Calculations on NbGaTe3 in P4/nmm, No. 129 with r2SCAN+rVV10 yield a cell volume V (10 atoms) of 290.8 Å³.

With r2SCAN, we obtain for YBa2LiH4O2 in I4/mmm, No. 139 a cell volume V of 297.4 Å³ and a number of atoms in the cell of 20.

Calculations on AuAg2In in I4/mmm with MACE-MPA-0 (machine-learned potential) yield a cell volume V of 151.7 Å³, a number of formula units Z of 2 and a volume per atom of 18.96 Å³.

Calculations on B1 yttrium monotelluride with r2SCAN+SOC yield a cell volume V (8 atoms) of 234.2 Å³.